Calculated properties

Formula & Space group & Method & Remark & Result \\
\hline
anti-Ruddlesden–Popper Ba4As2O & I4/mmm & r2SCAN+rVV10 & - & net moment per formula unit 0.00 μB \\
K2SO4 & Pnma & DFT-PBEsol & - & total spin moment 0.00 μB per formula unit \\
Sc7Al3 & Immm & DFT-r2SCAN & - & total spin moment 3.02 μB/formula unit \\
K3Mn2Cl9 & C2/c & r2SCAN+U+rVV10 & - & magnetic moment 0.00 μB per formula unit \\
Cs1 F6 Ta1 & #194 & DFT-HSE06 & - & total spin moment per formula unit 0.00 μB \\
Cr1 Fe3 O6 & #155 & DFT-HSE06 & - & magnetic moment 0.00 μB/formula unit \\
Co1 Fe2 Ni2 Pt3 & #25 & DFT-PBE & another spin order may be lower & total magnetic moment 10.37 μB per formula unit \\
Li1 Rh1 Ru2 & #156 & DFT-r2SCAN & the magnetic order is undecided & total spin moment per formula unit 0.2 μB \\
Ca1 Ge6 Lu3 Ni2 & #191 & DFT-r2SCAN & - & magnetic moment 0.00 μB/formula unit \\
Hf4NbCrN6 & Amm2 & DFT-PBEsol & doubtful: two programs disagree under PBEsol; another spin order may be lower & net magnetic moment 2.66 μB per formula unit \\
ScHf2N3 & P-3m1 & DFT-r2SCAN & - & total spin moment 0.00 μB/formula unit \\
Al2 Cu1 Li1 Te4 & #82 & DFT-r2SCAN & - & magnetic moment 0.00 μB per formula unit \\
Bi1 F1 O1 & #57 & DFT-r2SCAN & - & magnetic moment per formula unit 0.00 μB \\
LuMoO4Cl & P-1 & DFT-r2SCAN & - & magnetic moment per formula unit 0.00 μB \\
Nb3 O24 P6 Zr1 & #146 & DFT-r2SCAN & - & total magnetic moment per formula unit 1.00 μB \\
F1 Li1 O3 S1 & #12 & DFT-r2SCAN & - & total magnetic moment 0.00 μB/formula unit \\